Compound  Symmetry  Case  Functional  Remark  Formation energy [eV per atom]  expt.
Tl3BiSc2S6  C2/m  -  r²SCAN  -  -1.22  -
O24P6SbTi3V2  #146  -  r²SCAN+U  -  -2.60  -
C2H8Cl6CuNZr  P21/c  -  r²SCAN+rVV10  -  -0.91  -
Ba2Ca8CdZn  #139  -  optB88-vdW  -  -0.09  -
CrPd4Au  Pmmm  -  r²SCAN  -  -0.12  -
NbSnY  #129  -  r²SCAN  -  -0.55  -
Rb3Sr2CaCl9  P-3m1  -  r²SCAN+rVV10  -  -2.60  -
Ta3FeRh2  P4/mmm  -  r²SCAN  -  -0.27  -
Cu2Sb2Y  #63  -  r²SCAN+rVV10  -  -0.54  -
Zr6GeBi2  P-6  -  GAM  doubtful: it relaxed to a cell whose proportions differ from the given one's by over 8%  -0.29  -
Al2N4SnZn  #6  -  GGA-PBEsol  -  -0.69  -
C10H14B2Cl4N2O4Pd  #2  -  r²SCAN+rVV10  -  -0.57  -
BCLi  #194  -  SevenNet-l3i5 (machine-learned potential)  -  -0.43  -
Np2O7Tl2  #12  -  r²SCAN  -  -2.45  -
AuMg4PdRh2  #166  -  r²SCAN  -  -0.61  -
GaNi6Ta  #123  -  HSE  doubtful: it includes the strain energy of another functional's geometry  -0.32  -
AgCaZn  #62  -  r²SCAN  -  -0.30  -
B2InN4Sc  #123  -  PET-MAD-S 1.6 (machine-learned potential)  -  0.54  -
Al5N3P2  #166  -  r²SCAN  -  -0.67  -
ZrPtSi  P-62m  -  SevenNet-l3i5 (machine-learned potential)  -  -1.13  -
Ba3Ca  P63/mmc  -  r²SCAN  -  -0.04  -
C7H14NNaO9P2  P-1  -  r²SCAN+rVV10  -  -0.90  -
B2 PdAl  Pm-3m  -  r²SCAN  -  -0.89  PdAl (phase not stated): formation enthalpy -39 kcal/mol (298 K)
Br3ITl2  #72  -  r²SCAN+rVV10  -  -0.63  -
Bi2TiZr3  #71  -  r²SCAN  -  -0.41  -
FeNiO12V4  #5  -  r²SCAN+U  -  -2.15  -
Bi2O2Sr5  #123  -  GGA-PBEsol  -  -1.77  -
B6CuSi  #64  -  HSE  -  0.01  -
AsCs2PS6  #44  -  MS2  -  -0.69  -
OZr2  #38  NSP calculation  r²SCAN  -  -1.96  -
Al2FePa  #63  -  r²SCAN  -  -0.33  -
Al2C5CrMo2  #160  -  SevenNet-0 (machine-learned potential)  -  0.13  -